DFT results

Task: estimate the r2SCAN meta-GGA result for NaBi3O2(AsO4)2 [P1].
Answer: convex hull distance ΔE_hull 0.0 meV per atom, cohesive energy (E_coh) 4.12 eV atom⁻¹, theoretical density 6.75 g/cm³ and formation enthalpy with spin-orbit coupling -1.395 eV atom⁻¹